Calculated properties

1. ordered GaAs₀.₈₇₅P₀.₁₂₅ (space group F4̄3m): HSE06 with spin–orbit coupling Seebeck coefficient at zero doping and 900 K with 1/τ(E) ∝ DOS(E) -760 uV/K
2. Rb6AlSb3 (space group P21/m): HSE06 with spin–orbit coupling Seebeck coefficient at zero doping and 600 K with 1/τ(E) ∝ DOS(E) -750 uV/K, Seebeck coefficient at zero doping and 900 K with 1/τ(E) ∝ DOS(E) -499 uV/K
3. CdIn4Sb4Se (space group R3m): r2SCAN with spin–orbit coupling (remark: The undoped crystal's own electrons and holes change the coefficient by 10 μV/K or more up to 10¹⁸ per cm³ at 300 K, up to 10¹⁹ at 600 K and up to 10²⁰ at 900 K, and the second set's often at heavier doping and lower temperature too. Those values, of which some even have their sign reversed, hang on the gap, and on giving electrons and holes the same relaxation time. r2SCAN can close a real gap. HSE06 gives these bands a gap of 0.09 eV) Seebeck coefficient at zero doping and 300 K with 1/τ(E) ∝ DOS(E) -85 uV/K, Seebeck coefficient at zero doping and 600 K with 1/τ(E) ∝ DOS(E) -64 uV/K, Seebeck coefficient at zero doping and 900 K with 1/τ(E) ∝ DOS(E) -53 uV/K
4. Ga2Te5 (space group Cmc21): r2SCAN with spin–orbit coupling (remark: The undoped crystal's own electrons and holes change the coefficient by 10 μV/K or more up to 10¹⁹ per cm³ at 900 K, and the second set's often at heavier doping and lower temperature too. Those values hang on the gap, and on giving electrons and holes the same relaxation time. r2SCAN usually makes a gap too narrow) Seebeck coefficient at zero doping and 600 K with 1/τ(E) ∝ DOS(E) -256 uV/K, Seebeck coefficient at zero doping and 900 K with 1/τ(E) ∝ DOS(E) -253 uV/K
5. AuAgTeSe₃ (space group P2₁/m): r2SCAN with spin–orbit coupling (remark: The undoped crystal's own electrons and holes change the coefficient by 10 μV/K or more up to 10¹⁹ per cm³ at 300 K, up to 10²⁰ at 600 K and up to 10²⁰ at 900 K, and the second set's often at heavier doping and lower temperature too. Those values hang on the overlap, and on giving electrons and holes the same relaxation time. r2SCAN can close a real gap. HSE06 gives these bands a gap of 0.28 eV) Seebeck coefficient at zero doping and 300 K with 1/τ(E) ∝ DOS(E) -1 uV/K, Seebeck coefficient at zero doping and 600 K with 1/τ(E) ∝ DOS(E) 6 uV/K, Seebeck coefficient at zero doping and 900 K with 1/τ(E) ∝ DOS(E) 16 uV/K
6. GaCdPS (space group R3m): r2SCAN with spin–orbit coupling Seebeck coefficient at zero doping and 900 K with 1/τ(E) ∝ DOS(E) -916 uV/K
7. ZrTi2Ni4As4 (space group Pm): HSE06 with spin–orbit coupling Seebeck coefficient at zero doping and 300 K with 1/τ(E) ∝ DOS(E) 11 uV/K, Seebeck coefficient at zero doping and 600 K with 1/τ(E) ∝ DOS(E) 19 uV/K, Seebeck coefficient at zero doping and 900 K with 1/τ(E) ∝ DOS(E) 27 uV/K
8. ordered Bi₂Te₁.₅S₁.₅ (space group R3m): r2SCAN with spin–orbit coupling (remark: The undoped crystal's own electrons and holes change the coefficient by 10 μV/K or more up to 10¹⁹ per cm³ at 300 K, up to 10²⁰ at 600 K and up to 10²⁰ at 900 K, and the second set's often at heavier doping and lower temperature too. Those values, of which some even have their sign reversed, hang on the gap, and on giving electrons and holes the same relaxation time. r2SCAN usually makes a gap too narrow. HSE06 gives these bands a gap of 0.03 eV) Seebeck coefficient at zero doping and 300 K with 1/τ(E) ∝ DOS(E) -75 uV/K, Seebeck coefficient at zero doping and 600 K with 1/τ(E) ∝ DOS(E) -90 uV/K, Seebeck coefficient at zero doping and 900 K with 1/τ(E) ∝ DOS(E) -102 uV/K
9. chalcopyrite SnCdP₂: r2SCAN with spin–orbit coupling (remark: The undoped crystal's own electrons and holes change the coefficient by 10 μV/K or more up to 10¹⁸ per cm³ at 900 K, and the second set's often at heavier doping and lower temperature too. Those values hang on the gap, and on giving electrons and holes the same relaxation time. r2SCAN usually makes a gap too narrow. HSE06 gives these bands a gap of 1.24 eV) Seebeck coefficient at zero doping and 600 K with 1/τ(E) ∝ DOS(E) -692 uV/K, Seebeck coefficient at zero doping and 900 K with 1/τ(E) ∝ DOS(E) -449 uV/K
10. Nb₂Cs₅S₄Cl₉ (space group Immm): r2SCAN with spin–orbit coupling Seebeck coefficient at zero doping and 900 K with 1/τ(E) ∝ DOS(E) 409 uV/K
11. Hf2Ni2GaBi (space group I-42d): HSE06 with spin–orbit coupling Seebeck coefficient at zero doping and 300 K with 1/τ(E) ∝ DOS(E) -587 uV/K, Seebeck coefficient at zero doping and 600 K with 1/τ(E) ∝ DOS(E) -295 uV/K, Seebeck coefficient at zero doping and 900 K with 1/τ(E) ∝ DOS(E) -202 uV/K
12. Ge₂SiS₆ (space group Ibam): r2SCAN with spin–orbit coupling Seebeck coefficient at zero doping and 900 K with 1/τ(E) ∝ DOS(E) -521 uV/K
13. CdCu₂SiSe₄ (space group Pmn2₁): HSE06 with spin–orbit coupling Seebeck coefficient at zero doping and 900 K with 1/τ(E) ∝ DOS(E) -860 uV/K
14. ZrGeTe (space group P4/nmm): HSE06 with spin–orbit coupling Seebeck coefficient at zero doping and 900 K with 1/τ(E) ∝ DOS(E) 17 uV/K
15. KNbS2 (space group P63/mmc): HSE06 with spin–orbit coupling Seebeck coefficient at zero doping and 900 K with 1/τ(E) ∝ DOS(E) 610 uV/K
16. Na2PtS2 (space group Cmc21): r2SCAN with spin–orbit coupling (remark: The undoped crystal's own electrons and holes change the coefficient by 10 μV/K or more up to 10¹⁸ per cm³ at 900 K, and the second set's often at heavier doping and lower temperature too. Those values hang on the gap, and on giving electrons and holes the same relaxation time. r2SCAN usually makes a gap too narrow. HSE06 gives these bands a gap of 2.26 eV) Seebeck coefficient at zero doping and 900 K with 1/τ(E) ∝ DOS(E) -691 uV/K
17. AlAgSiTe₄ (space group I4̄): HSE06 with spin–orbit coupling Seebeck coefficient at zero doping and 900 K with 1/τ(E) ∝ DOS(E) -532 uV/K
18. Sn₂CaSe₃ (space group Immm): r2SCAN with spin–orbit coupling (remark: The undoped crystal's own electrons and holes change the coefficient by 10 μV/K or more up to 10¹⁹ per cm³ at 900 K, and the second set's often at heavier doping and lower temperature too. Those values hang on the gap, and on giving electrons and holes the same relaxation time. r2SCAN usually makes a gap too narrow. HSE06 gives these bands a gap of 0.72 eV) Seebeck coefficient at zero doping and 300 K with 1/τ(E) ∝ DOS(E) 520 uV/K, Seebeck coefficient at zero doping and 600 K with 1/τ(E) ∝ DOS(E) 322 uV/K, Seebeck coefficient at zero doping and 900 K with 1/τ(E) ∝ DOS(E) 227 uV/K
19. In₃ZnAsSe₄ (space group P1): r2SCAN with spin–orbit coupling Seebeck coefficient at zero doping and 600 K with 1/τ(E) ∝ DOS(E) -992 uV/K, Seebeck coefficient at zero doping and 900 K with 1/τ(E) ∝ DOS(E) -657 uV/K
20. CrN₂ (space group P6̄m2): r2SCAN with spin–orbit coupling (remark: The undoped crystal's own electrons and holes change the coefficient by 10 μV/K or more up to 10¹⁸ per cm³ at 600 K and up to 10¹⁹ at 900 K, and the second set's often at heavier doping and lower temperature too. Those values hang on the gap, and on giving electrons and holes the same relaxation time. r2SCAN usually makes a gap too narrow. HSE06 gives these bands a gap of 0.47 eV) Seebeck coefficient at zero doping and 300 K with 1/τ(E) ∝ DOS(E) 747 uV/K, Seebeck coefficient at zero doping and 600 K with 1/τ(E) ∝ DOS(E) 395 uV/K, Seebeck coefficient at zero doping and 900 K with 1/τ(E) ∝ DOS(E) 291 uV/K
21. Cu₃AsO₄ (space group I4̄2m): r2SCAN with spin–orbit coupling (remark: The undoped crystal's own electrons and holes change the coefficient by 10 μV/K or more up to 10²¹ per cm³ at 300 K, up to 10²¹ at 600 K and up to 10²¹ at 900 K, and the second set's often at heavier doping and lower temperature too. Those values, of which some even have their sign reversed, hang on the overlap, and on giving electrons and holes the same relaxation time. r2SCAN can close a real gap. HSE06 gives these bands a gap of 0.39 eV) Seebeck coefficient at zero doping and 300 K with 1/τ(E) ∝ DOS(E) -135 uV/K, Seebeck coefficient at zero doping and 600 K with 1/τ(E) ∝ DOS(E) -108 uV/K, Seebeck coefficient at zero doping and 900 K with 1/τ(E) ∝ DOS(E) -97 uV/K
22. Ba4Zr3S10 (space group I4/mmm): r2SCAN with spin–orbit coupling (remark: The undoped crystal's own electrons and holes change the coefficient by 10 μV/K or more up to 10¹⁸ per cm³ at 600 K and up to 10¹⁹ at 900 K, and the second set's often at heavier doping and lower temperature too. Those values, of which some even have their sign reversed, hang on the gap, and on giving electrons and holes the same relaxation time. r2SCAN usually makes a gap too narrow. HSE06 gives these bands a gap of 1.18 eV) Seebeck coefficient at zero doping and 600 K with 1/τ(E) ∝ DOS(E) -658 uV/K, Seebeck coefficient at zero doping and 900 K with 1/τ(E) ∝ DOS(E) -446 uV/K
23. Nb2FePtSn2 (space group I-42d): r2SCAN with spin–orbit coupling (remark: The undoped crystal's own electrons and holes change the coefficient by 10 μV/K or more up to 10¹⁸ per cm³ at 600 K and up to 10¹⁹ at 900 K, and the second set's often at heavier doping and lower temperature too. Those values, of which some even have their sign reversed, hang on the gap, and on giving electrons and holes the same relaxation time. HSE06 gives these bands a gap of 1.08 eV) Seebeck coefficient at zero doping and 600 K with 1/τ(E) ∝ DOS(E) -581 uV/K, Seebeck coefficient at zero doping and 900 K with 1/τ(E) ∝ DOS(E) -388 uV/K
24. In₂Ba₃O₅Se (space group P4/mmm): HSE06 with spin–orbit coupling Seebeck coefficient at zero doping and 900 K with 1/τ(E) ∝ DOS(E) -748 uV/K